formula & symmetry & functional & result \\
\hline
Ba4HfP4 & P-43n & r2SCAN+rVV10 & 11 component of the elastic stiffness tensor in Voigt notation 75.3 GPa; 12 component of the elastic stiffness tensor in Voigt notation 29.5 GPa; 44 component of the elastic stiffness tensor in Voigt notation 16.7 GPa \\
SrMn₆Ge₆ & Cmmm, #65 & DFT-r2SCAN & 44 component of the elastic stiffness tensor in Voigt notation 40.8 GPa; 55 component of the elastic stiffness tensor in Voigt notation 54.5 GPa; 66 component of the elastic stiffness tensor in Voigt notation 33.6 GPa \\
InTi3S6 & R-3 & DFT-r2SCAN & 15 component of the elastic stiffness tensor in Voigt notation 1.6 GPa \\
Hg₂SnGeAs₄ & I4̄, #82 & r2SCAN+rVV10 & 16 component of the elastic stiffness tensor in Voigt notation 0.2 GPa \\
C9H10O3 & P21 & r2SCAN+rVV10 & 46 component of the elastic stiffness tensor in Voigt notation 4.2 GPa \\
AgBiSn₂Se₄ & P2/m, #10 & r2SCAN+rVV10 & 44 component of the elastic stiffness tensor in Voigt notation 35.4 GPa; 55 component of the elastic stiffness tensor in Voigt notation 34.2 GPa; 66 component of the elastic stiffness tensor in Voigt notation 26.6 GPa; 15 component of the elastic stiffness tensor in Voigt notation -17.9 GPa; 25 component of the elastic stiffness tensor in Voigt notation 13.4 GPa; 35 component of the elastic stiffness tensor in Voigt notation -5.1 GPa \\
Ca₂InAlS₅ & Cmc2₁, #36 & DFT-r2SCAN & 44 component of the elastic stiffness tensor in Voigt notation 26.7 GPa; 55 component of the elastic stiffness tensor in Voigt notation 33.7 GPa; 66 component of the elastic stiffness tensor in Voigt notation 31.1 GPa \\
Zr₄Ru₃Cu & Pmmm, #47 & DFT-r2SCAN & 11 component of the elastic stiffness tensor in Voigt notation 308 GPa; 12 component of the elastic stiffness tensor in Voigt notation 117 GPa; 13 component of the elastic stiffness tensor in Voigt notation 114 GPa; 22 component of the elastic stiffness tensor in Voigt notation 264 GPa; 23 component of the elastic stiffness tensor in Voigt notation 127 GPa; 33 component of the elastic stiffness tensor in Voigt notation 268 GPa \\